EuTl₃ [C2/m, no. 12] | r²SCAN | unit cell volume (Z = 4): 474.6 Å³
MgZrPdAg [F4̄3m, no. 216] | PET-OMat-S (machine-learned potential) | unit cell volume: 295.6 Å³ | number of atoms in the cell: 16
GaIn₆P₇ [R3m, no. 160] | GFN1-xTB (tight binding) | unit cell volume (hexagonal axes): 1088 Å³ | number of formula units Z: 3
In₃SeS₂ [Cm, no. 8] | r²SCAN+rVV10 | unit cell volume (24 atoms): 657.8 Å³ | volume per atom: 27.41 Å³
NiB [Cmcm, no. 63] | revTPSS | unit cell volume: 62.56 Å³ | number of atoms in the cell: 8
SnPtS4 [P3m1] | r²SCAN+D3(BJ) | unit cell volume (6 atoms): 126.2 Å³ | volume per atom: 21.03 Å³
LuPtSn [Pnma, no. 62] | r²SCAN | unit cell volume: 252.6 Å³ | number of atoms in the cell: 12 | volume per atom: 21.05 Å³
Sr₂NiUO₆ [P2₁/c, no. 14] | r²SCAN | unit cell volume (Z = 2): 270.6 Å³ | volume per atom: 13.53 Å³
ThOCl [P4/nmm, no. 129] | r²SCAN | unit cell volume: 110.1 Å³ | number of formula units Z: 2 | volume per atom: 18.35 Å³
FeNiCdPb [P4mm, no. 99] | GGA-PBEsol | unit cell volume: 65.31 Å³ | number of formula units Z: 1 | volume per atom: 16.33 Å³
Ba₃CaSe₄ [Cmmm, no. 65] | GGA-PBEsol | unit cell volume: 523.6 Å³ | number of formula units Z: 2
Ba₃TiS₄F₂ [P1̄, no. 2] | r²SCAN | unit cell volume: 541.0 Å³ | number of formula units Z: 2 | volume per atom: 27.05 Å³
AgBS₂ [R3, no. 146] | HSEsol | unit cell volume (hexagonal axes, Z = 9): 944.6 Å³
Ba₃MoO₆ [R3̄, no. 148] | PET-OMat-S (machine-learned potential) | unit cell volume (hexagonal axes): 1142 Å³ | number of atoms in the cell: 60 | volume per atom: 19.03 Å³
tetradymite-type Bi₂Te₂Se | GFN1-xTB (tight binding) | unit cell volume (hexagonal axes): 427.4 Å³ | number of atoms in the cell: 15 | volume per atom: 28.49 Å³
CaV5O7 [P21] | r²SCAN+U | unit cell volume: 270.4 Å³ | number of atoms in the cell: 26 | volume per atom: 10.40 Å³
CoNi₂Ga [P4/mmm, no. 123] | r²SCAN | unit cell volume (4 atoms): 45.31 Å³
Ru8Ir [I4/mmm] | r²SCAN | unit cell volume: 256.3 Å³ | number of atoms in the cell: 18
Na₃Cu₂Ni₃O₁₀ [C2/m, no. 12] | r²SCAN+U | unit cell volume (Z = 2): 402.1 Å³
Sr₂Ga₂Ge [C2/m, no. 12] | r²SCAN | unit cell volume (20 atoms): 541.6 Å³
TaNbCo₄ [F4̄3m, no. 216] | r²SCAN | unit cell volume: 296.6 Å³ | number of formula units Z: 4
orthorhombic PtSi [Pnma, no. 62] | GGA-PBE | unit cell volume: 123.7 Å³ | number of atoms in the cell: 8 | volume per atom: 15.47 Å³
LaTiCu2Ni2 [P-3m1] | PET-OMat-S (machine-learned potential) | unit cell volume: 99.68 Å³ | number of formula units Z: 1
BaSr₃Hf₄O₁₂ [Amm2, no. 38] | SG4 | unit cell volume: 546.5 Å³ | number of atoms in the cell: 40 | volume per atom: 13.66 Å³
Y₆Pt₅Cu [Immm, no. 71] | r²SCAN | unit cell volume: 505.9 Å³ | number of formula units Z: 2 | volume per atom: 21.08 Å³
Al₂In₂AsSb₃ [Cmm2, no. 35] | GGA-PBEsol | unit cell volume: 480.5 Å³ | number of formula units Z: 2 | volume per atom: 30.03 Å³
AlSbO4 [P63mc] | optB88-vdW | unit cell volume (12 atoms): 297.5 Å³
FeB-type ZrSi | SevenNet-l3i5 (machine-learned potential) | unit cell volume: 142.9 Å³ | number of atoms in the cell: 8
CsVMo2O8 [P-3m1] | r²SCAN+U | unit cell volume: 227.6 Å³ | number of formula units Z: 1
Nb₂Pt [P4/nmm, no. 129] | HSEsol | unit cell volume (6 atoms): 100.1 Å³
Rb6TaNbSe6Te2 [Cm] | PET-OMAD-S+D3(BJ) (machine-learned potential) | unit cell volume (32 atoms): 1081 Å³ | volume per atom: 33.77 Å³
Hf₂TaWSi₂ [P4̄m2, no. 115] | HSE | unit cell volume (6 atoms): 103.4 Å³ | volume per atom: 17.23 Å³